DFT results

formula	space group	theory	result
HfZr3Pt4Pd8	I4/mmm	PET-OMAD-S (machine-learned potential)	conventional cell volume 501.6 Å³; number of formula units Z 2
Pb3B3O10N	No. 62	MS2	unit-cell volume (Z = 4) 922.8 Å³
α-calcium metal	-	PBE	unit cell volume (4 atoms) 169.1 Å³
VTaO5	No. 10	PBEsol	conventional cell volume (Z = 2) 169.5 Å³; volume per atom 12.10 Å³
Pt9Ti2Er	No. 123	r2SCAN	cell volume V 187.7 Å³; number of formula units Z 1; volume per atom 15.64 Å³
La2CaGeO6	No. 148	HSE06	cell volume V (hexagonal axes) 393.3 Å³; number of atoms in the cell 30; volume per atom 13.11 Å³
chalcopyrite SnCdSb2	-	optB88-vdW	conventional cell volume (16 atoms) 589.8 Å³
Cd2BeTe3	No. 44	PET-OMAD-S (machine-learned potential)	conventional cell volume 355.6 Å³; number of formula units Z 2